DFT results

Al3Pb [Pm-3m, cubic] by PET-OMAD-S (machine-learned potential) (remark: doubtful: the cell and its end members may not have kept one structure) -> enthalpy of mixing ΔH_mix with respect to pure Fm-3m lead and Fm-3m aluminum 278.1 meV per atom